Computed values

[r2SCAN] magnesium-copper-gold metallic glass (70 at.% Mg, 28.5 at.% Cu and 1.5 at.% Au) (remark: a learned potential made the glass): vibrational entropy at 300 K = 3.93 k_B per atom, zero-point energy = 33.4 meV/atom
[r2SCAN+rVV10] In–Hf–Zr–O glass (24.3 at.% In, 9 at.% Hf, 4.1 at.% Zr and 62.6 at.% O) (remark: a learned potential made the glass): vibrational entropy at 300 K = 2.62 k_B per atom, zero-point energy = 62.3 meV/atom
[r2SCAN+rVV10] GeSbTeSe glass (atomic ratio Ge:Sb:Te:Se = 15:12:26:47) (remark: a learned potential made the glass): vibrational entropy at 300 K = 5.36 k_B per atom, zero-point energy = 23.4 meV/atom
[r2SCAN+rVV10] amorphous As13Se87 (remark: a learned potential made the glass): vibrational entropy at 300 K = 5.32 k_B per atom, zero-point energy = 24.6 meV/atom
[r2SCAN] non-crystalline CoNbTa (atomic ratio Co:Nb:Ta = 66:18:16) (remark: a learned potential made the glass): vibrational entropy at 300 K = 3.99 k_B per atom, zero-point energy = 32.1 meV/atom
[r2SCAN+rVV10] amorphous La73Y18Ba9 oxide (remark: a learned potential made the glass): vibrational entropy at 300 K = 3.26 k_B per atom, zero-point energy = 47.3 meV/atom
[r2SCAN+rVV10] GeSbTe glass (atomic ratio Ge:Sb:Te = 23:47:30) (remark: a learned potential made the glass): vibrational entropy at 300 K = 5.58 k_B per atom, zero-point energy = 20.3 meV/atom
[r2SCAN+rVV10] Al–La–Hf–Zr–O glass (14.3 at.% Al, 11.7 at.% La, 9 at.% Hf, 2.6 at.% Zr and 62.3 at.% O) (remark: a learned potential made the glass): vibrational entropy at 300 K = 2.35 k_B per atom, zero-point energy = 70.6 meV/atom
[r2SCAN+rVV10] amorphous Hf56La44 oxynitride with 24% N (remark: a learned potential made the glass): vibrational entropy at 300 K = 2.83 k_B per atom, zero-point energy = 59.1 meV/atom
[r2SCAN+rVV10] amorphous Sb33Sn15Se52 (remark: a learned potential made the glass): vibrational entropy at 300 K = 5.53 k_B per atom, zero-point energy = 20.5 meV/atom
[r2SCAN+rVV10] Ti–Ta–Nb–O glass (19.1 at.% Ti, 10.3 at.% Ta, 1.9 at.% Nb and 68.7 at.% O) (remark: a learned potential made the glass): vibrational entropy at 300 K = 2.23 k_B per atom, zero-point energy = 73.5 meV/atom
[r2SCAN+rVV10] Zn–In–Sn–O glass (36.3 at.% Zn, 6.5 at.% In, 3.7 at.% Sn and 53.5 at.% O) (remark: a learned potential made the glass): vibrational entropy at 300 K = 2.80 k_B per atom, zero-point energy = 58.5 meV/atom
[r2SCAN+rVV10] amorphous As20In8Se46Te26 (remark: a learned potential made the glass): vibrational entropy at 300 K = 5.41 k_B per atom, zero-point energy = 22.6 meV/atom
[r2SCAN+rVV10] Ti–Nb–O glass (17.7 at.% Ti, 13.4 at.% Nb and 68.9 at.% O) (remark: a learned potential made the glass): vibrational entropy at 300 K = 2.19 k_B per atom, zero-point energy = 73.4 meV/atom
[r2SCAN+rVV10] amorphous Ge36As18Te46 (remark: a learned potential made the glass): vibrational entropy at 300 K = 5.29 k_B per atom, zero-point energy = 22.8 meV/atom
[r2SCAN+rVV10] La–Hf–Zr–Sc–O glass (18.2 at.% La, 8.5 at.% Hf, 5.9 at.% Zr, 4.5 at.% Sc and 62.9 at.% O) (remark: a learned potential made the glass): vibrational entropy at 300 K = 2.74 k_B per atom, zero-point energy = 58.5 meV/atom
[r2SCAN+rVV10] amorphous Ta50Bi30Al12Nb8 oxide (remark: a learned potential made the glass): vibrational entropy at 300 K = 2.66 k_B per atom, zero-point energy = 67.8 meV/atom
[r2SCAN+rVV10] Si–Ca–O–N glass (32.9 at.% Si, 8.2 at.% Ca, 28.2 at.% O and 30.6 at.% N) (remark: a learned potential made the glass): vibrational entropy at 300 K = 1.58 k_B per atom, zero-point energy = 101 meV/atom
[r2SCAN+rVV10] amorphous Ge41As20Sn8Te31 (remark: a learned potential made the glass): vibrational entropy at 300 K = 5.11 k_B per atom, zero-point energy = 23.9 meV/atom
[r2SCAN+rVV10] Si–Zr–O–N glass (31.6 at.% Si, 3.9 at.% Zr, 51.6 at.% O and 12.9 at.% N) (remark: a learned potential made the glass): vibrational entropy at 300 K = 1.64 k_B per atom, zero-point energy = 102 meV/atom
[r2SCAN+rVV10] amorphous C34Si30N19H17 at 2.119 g/cm³ (remark: a learned potential made the glass): vibrational entropy at 300 K = 1.186 k_B per atom, zero-point energy = 143 meV/atom
[r2SCAN] non-crystalline CoFeB (atomic ratio Co:Fe:B = 75:11:14) (remark: a learned potential made the glass): vibrational entropy at 300 K = 3.22 k_B per atom, zero-point energy = 44.5 meV/atom
[r2SCAN+rVV10] Si–B–O–N glass (26 at.% Si, 16 at.% B, 22 at.% O and 36 at.% N) (remark: a learned potential made the glass): vibrational entropy at 300 K = 1.27 k_B per atom, zero-point energy = 119 meV/atom
[r2SCAN+rVV10] amorphous Al54Y32Sr14 oxynitride with 12% N (remark: a learned potential made the glass): vibrational entropy at 300 K = 2.15 k_B per atom, zero-point energy = 75.4 meV/atom